{"compound": "(10-11) ZnRhF6 surface", "space_group": "R-3", "system": "terminated by half a layer of Zn, with F beneath, from the bulk band edges", "method": "HSE06", "surface ionisation energy [eV]": 10.02}
{"compound": "(001) Al2Ge2O7 surface", "space_group": "C2/c", "system": "Al-terminated, with 2 O beneath, from the bulk band edges", "method": "HSE06", "surface ionisation energy [eV]": 8.00}